Computed values

Ba3NaO6Pd (R-3c)
functional: r²SCAN
rms displacement along one axis at 0 K (Na): 0.062 Å
rms displacement along one axis at 0 K (Ba): 0.036 Å
rms displacement along one axis at 0 K (Pd): 0.031 Å
rms displacement along one axis at 0 K (O): 0.060 Å

AuGd3O6 (P-1)
functional: r²SCAN
rms displacement along one axis at 0 K (Gd): 0.033 Å
rms displacement along one axis at 0 K (Au): 0.028 Å
rms displacement along one axis at 0 K (O): 0.056 Å

BaGe2O5 (Cmce)
functional: r²SCAN
rms displacement along one axis at 0 K (Ba): 0.036 Å
rms displacement along one axis at 0 K (Ge): 0.034 Å
rms displacement along one axis at 0 K (O): 0.054 Å

Ti3Ni4Sb4 (I-42m)
functional: r²SCAN
rms displacement along one axis at 0 K (Ti): 0.041 Å
rms displacement along one axis at 0 K (Ni): 0.039 Å
rms displacement along one axis at 0 K (Sb): 0.033 Å

YCrOTe2 (C2/m)
functional: r²SCAN
rms displacement along one axis at 0 K (Y): 0.040 Å
rms displacement along one axis at 0 K (Cr): 0.044 Å
rms displacement along one axis at 0 K (O): 0.056 Å
rms displacement along one axis at 0 K (Te): 0.038 Å

Ba2TiOF6 (Cc)
functional: r²SCAN
rms displacement along one axis at 0 K (Ba): 0.038 Å
rms displacement along one axis at 0 K (Ti): 0.041 Å
rms displacement along one axis at 0 K (O): 0.064 Å
rms displacement along one axis at 0 K (F): 0.067 Å

NaH2AsO4·H2O (P2_1/m)
functional: r²SCAN+rVV10
rms displacement along one axis at 0 K (Na): 0.070 Å
rms displacement along one axis at 0 K (H): 0.133 Å
rms displacement along one axis at 0 K (As): 0.042 Å
rms displacement along one axis at 0 K (O): 0.069 Å

Ba2CuF6 (Cmce)
functional: r²SCAN
rms displacement along one axis at 0 K (Ba): 0.039 Å
rms displacement along one axis at 0 K (Cu): 0.043 Å
rms displacement along one axis at 0 K (F): 0.070 Å

ordered MoSe1.5S0.5 (P3m1)
functional: r²SCAN+rVV10
rms displacement along one axis at 0 K (Mo): 0.032 Å
rms displacement along one axis at 0 K (Se): 0.037 Å
rms displacement along one axis at 0 K (S): 0.045 Å

FGaO (P4_12_12)
functional: r²SCAN
rms displacement along one axis at 0 K (Ga): 0.038 Å
rms displacement along one axis at 0 K (O): 0.054 Å
rms displacement along one axis at 0 K (F): 0.060 Å

Fr3Fe2Cl9 (P63/mmc)
functional: r²SCAN+U+rVV10
rms displacement along one axis at 0 K (Fr): 0.044 Å
rms displacement along one axis at 0 K (Fe): 0.051 Å
rms displacement along one axis at 0 K (Cl): 0.063 Å

ordered In0.125Al0.875N (Cm)
functional: r²SCAN
rms displacement along one axis at 0 K (In): 0.032 Å
rms displacement along one axis at 0 K (Al): 0.042 Å
rms displacement along one axis at 0 K (N): 0.048 Å

monoclinic Ho2O3
functional: r²SCAN
rms displacement along one axis at 0 K (Ho): 0.030 Å
rms displacement along one axis at 0 K (O): 0.055 Å

Sr3Fe3SbSi2O14 (P321)
functional: r²SCAN+U
rms displacement along one axis at 0 K (Sr): 0.043 Å
rms displacement along one axis at 0 K (Fe): 0.042 Å
rms displacement along one axis at 0 K (Sb): 0.032 Å
rms displacement along one axis at 0 K (Si): 0.044 Å
rms displacement along one axis at 0 K (O): 0.062 Å

S3SbY (P2_1/m)
functional: r²SCAN+rVV10
rms displacement along one axis at 0 K (Y): 0.041 Å
rms displacement along one axis at 0 K (Sb): 0.040 Å
rms displacement along one axis at 0 K (S): 0.052 Å

CoCs2F6K (Immm)
functional: r²SCAN+U
rms displacement along one axis at 0 K (Cs): 0.047 Å
rms displacement along one axis at 0 K (K): 0.055 Å
rms displacement along one axis at 0 K (Co): 0.042 Å
rms displacement along one axis at 0 K (F): 0.074 Å

Ho2O7Ti2 pyrochlore
functional: r²SCAN
rms displacement along one axis at 0 K (Ho): 0.039 Å
rms displacement along one axis at 0 K (Ti): 0.046 Å
rms displacement along one axis at 0 K (O): 0.055 Å

Er(SeO3)Cl (Pnma)
functional: r²SCAN
rms displacement along one axis at 0 K (Er): 0.033 Å
rms displacement along one axis at 0 K (Se): 0.040 Å
rms displacement along one axis at 0 K (Cl): 0.064 Å
rms displacement along one axis at 0 K (O): 0.064 Å

ClH2LuO2 (Pnma)
functional: r²SCAN+rVV10
rms displacement along one axis at 0 K (Lu): 0.031 Å
rms displacement along one axis at 0 K (O): 0.056 Å
rms displacement along one axis at 0 K (H): 0.136 Å
rms displacement along one axis at 0 K (Cl): 0.055 Å

CaBiO3 (R3)
functional: r²SCAN
rms displacement along one axis at 0 K (Ca): 0.047 Å
rms displacement along one axis at 0 K (Bi): 0.030 Å
rms displacement along one axis at 0 K (O): 0.061 Å

BaVN2 (Cmce)
functional: r²SCAN
rms displacement along one axis at 0 K (Ba): 0.038 Å
rms displacement along one axis at 0 K (V): 0.039 Å
rms displacement along one axis at 0 K (N): 0.061 Å

CoGeMn2 (Imm2)
functional: r²SCAN
rms displacement along one axis at 0 K (Mn): 0.043 Å
rms displacement along one axis at 0 K (Co): 0.044 Å
rms displacement along one axis at 0 K (Ge): 0.041 Å

CaO6PtSb (P-31c)
functional: r²SCAN
rms displacement along one axis at 0 K (Ca): 0.049 Å
rms displacement along one axis at 0 K (Pt): 0.027 Å
rms displacement along one axis at 0 K (Sb): 0.032 Å
rms displacement along one axis at 0 K (O): 0.056 Å

awaruite (FeNi3)
functional: r²SCAN
rms displacement along one axis at 0 K (Fe): 0.039 Å
rms displacement along one axis at 0 K (Ni): 0.038 Å

Cu3Se4V (P-43m)
functional: r²SCAN
rms displacement along one axis at 0 K (Cu): 0.049 Å
rms displacement along one axis at 0 K (V): 0.039 Å
rms displacement along one axis at 0 K (Se): 0.042 Å

Bi4O11Ta2 (P-1)
functional: r²SCAN
rms displacement along one axis at 0 K (Bi): 0.033 Å
rms displacement along one axis at 0 K (Ta): 0.028 Å
rms displacement along one axis at 0 K (O): 0.061 Å

9R-CsF3Ni
functional: r²SCAN+U
rms displacement along one axis at 0 K (Cs): 0.043 Å
rms displacement along one axis at 0 K (Ni): 0.042 Å
rms displacement along one axis at 0 K (F): 0.064 Å

ordered Ba0.5Sr0.5As (P-62m)
functional: r²SCAN+rVV10
rms displacement along one axis at 0 K (Ba): 0.040 Å
rms displacement along one axis at 0 K (Sr): 0.044 Å
rms displacement along one axis at 0 K (As): 0.046 Å

L21 Au2InZr
functional: r²SCAN
rms displacement along one axis at 0 K (Au): 0.040 Å
rms displacement along one axis at 0 K (Zr): 0.040 Å
rms displacement along one axis at 0 K (In): 0.040 Å

Cr3GaSe8Zn2 (R-3m)
functional: r²SCAN
rms displacement along one axis at 0 K (Zn): 0.046 Å
rms displacement along one axis at 0 K (Ga): 0.046 Å
rms displacement along one axis at 0 K (Cr): 0.042 Å
rms displacement along one axis at 0 K (Se): 0.040 Å

AgInS4Zr (Imma)
functional: r²SCAN
rms displacement along one axis at 0 K (Ag): 0.049 Å
rms displacement along one axis at 0 K (In): 0.045 Å
rms displacement along one axis at 0 K (Zr): 0.046 Å
rms displacement along one axis at 0 K (S): 0.053 Å

half-Heusler PdSbSc
functional: r²SCAN
rms displacement along one axis at 0 K (Sc): 0.045 Å
rms displacement along one axis at 0 K (Pd): 0.037 Å
rms displacement along one axis at 0 K (Sb): 0.034 Å